Calculated properties

Within GGA-PBEsol, hexagonal close-packed Zn (+2.4% biaxial strain in the (0001) plane, other dimensions held) is found to have a computed band gap of 0.00 eV. Measurements on unstrained Zn (P63/mmc) find a band gap of 0 eV (a metal, no gap).

Within r²SCAN+U+rVV10, Mn7S2Cl10 in P-3m1 is found to have a density of 3.23 g/cm³ and an energy above competing phases of 1 meV/atom.

Within GGA-PBE, Ba2PbO in I4/mcm is found to have a density of 5.88 g/cm³, an energy above competing phases of 4 meV/atom, a cohesive energy of 4.01 eV/atom and a states at Fermi level of 0.64 per eV per atom.

Within r2SCAN meta-GGA, TlPo in Fm-3m is found to have a density of 9.81 g/cm³, an energy above competing phases of 102 meV/atom, a cohesive energy of 2.26 eV/atom and a states at Fermi level of 0.53 per eV per atom.

Within r2SCAN meta-GGA, cubic Laves phase PuIr2 is found to have a net moment of 0.00 μB/atom.

Within HSE06 hybrid DFT, BaAgP3O9 in P-6c2 is found to have a computed band gap of 4.92 eV.

Within r2SCAN meta-GGA, Li3AsF6 in C2/m is found to have a density of 2.99 g/cm³ and an energy above competing phases of 45 meV/atom.

LiCaC2N in P1 was studied in GGA-PBEsol, where its volume equals 12.1 Å³/atom.

Within r2SCAN meta-GGA, Li2MgSiSe4 in Pna2_1 is found to have an electronic permittivity by r2SCAN of 4.46.

Within r²SCAN+rVV10, CsHgSiTe3 in P-1 is found to have a volume of 36.6 Å³/atom.

Within GGA-PBE, Sr2SiS4 in Ama2 is found to have a volume of 25.8 Å³/atom.

hexagonal close-packed Os was studied in GGA-PBEsol, where its phonon-limited resistivity at 300 K equals 6.9 μΩ cm. In experiments on it, the resistivity is 9.5 μΩ cm (hcp, 273 K).